DFT results

Pb2HfTiO6 [R3m]; LDA; unit-cell volume (hexagonal axes): 384.7 Å³; number of atoms in the cell: 30